PBEsol gives monoclinic In2AlGaN3As (space group Cm) a lowest zone-centre optic mode frequency (negative when imaginary) of 53.52 cm^-1.
HSE06 predicts that monoclinic CsRb5ZnFeO5 (space group Cm) has a calculated direct band gap of 2.49 eV.
r²SCAN+rVV10 predicts that Ga2AsP(112) [zincblende (110)] grown on CuAlSe2(110), fit 2 has an ideal work of separation of 1.46 J m-2, a minimum atom–atom separation across the interface of 2.21 Å and a potential step due to the interface dipole of -0.11 eV.
r²SCAN with HSE06 band edges predicts that a vacancy on the Sn sublattice (V(Sn)) in tetragonal SrSnO3 (space group I4/mcm) has a (+1/0) donor level above the valence band of 1.27 eV, a (+1/0) donor level below the conduction band of 2.21 eV, a (0/−1) acceptor level above the valence band of 1.78 eV and a (0/−1) acceptor level below the conduction band of 1.70 eV.
r²SCAN+U+rVV10 gives Rb2LiNiCl6 (space group P-3m1) an imaginary part of the interband dielectric function at 0.5 eV of 3.9, an imaginary part of the interband dielectric function at 0.75 eV of 6.2, an imaginary part of the interband dielectric function at 1 eV of 1.5, an imaginary part of the interband dielectric function at 1.25 eV of 0.47, an imaginary part of the interband dielectric function at 1.5 eV of 0.23 and an imaginary part of the interband dielectric function at 2 eV of 0.32.
PBEsol predicts that rhombohedral SrSb2SnO6 (space group R3) (+1.5% uniaxial deformation along [0001]) (remark: without LO-TO splitting) has a highest phonon wavenumber at q = 0 (without LO–TO splitting) of 656 cm^-1.
HSE06 with spin–orbit coupling gives monoclinic ordered SnSe0.2S0.8 (space group C2/m) a Seebeck coefficient S of the undoped material in its most conductive direction at 300 K of -50 μV/K, a Seebeck coefficient S of the undoped material in its most conductive direction at 600 K of -28 μV/K, a Seebeck coefficient S of the undoped material in its most conductive direction at 900 K of -15 μV/K, an intrinsic S at T = 300 K along the principal axis with the second-largest σ of -42 μV/K, an intrinsic S at T = 600 K along the principal axis with the second-largest σ of -23 μV/K and an intrinsic S at T = 900 K along the principal axis with the second-largest σ of -12 μV/K.
r²SCAN gives the (101) face of tetragonal Rh2CoSb (outermost layer a half layer of Sb, subsurface Rh) an average surface stress (f_xx + f_yy)/2 (positive in tension) of 2.7 N/m.
r²SCAN predicts that Mo2CoB2 (space group Immm) has a thermal pressure slope ∂P_th/∂T along a at 300 K of 5.5 MPa/K, a temperature derivative of thermal pressure in the b direction at 300 K of 5.4 MPa/K and a temperature derivative of thermal pressure in the c direction at 300 K of 5.8 MPa/K.
r²SCAN predicts that trigonal Rb2Zr(AsO4)2 (space group P-3) has an effective mass of holes in the a–b plane of 16 m_e and a hole effective mass along c of 24 m_e.
r²SCAN+rVV10 predicts that monoclinic SrPb5Br12 (space group C2/m) has a hole effective mass along [100] of 1.7 m_e, a m_h* along b of 1.9 m_e and a hole effective mass m_h* normal to the (001) plane of 9.9 m_e.
HSE06 with spin–orbit coupling gives holes in orthorhombic ScOCl (space group Pmmn) a maximum PF/τ at 300 K of 22 ×10¹⁰ W/(m K² s), a maximum PF/τ at 600 K of 45 ×10¹⁰ W/(m K² s) and a maximum PF/τ at 900 K of 58 ×10¹⁰ W/(m K² s).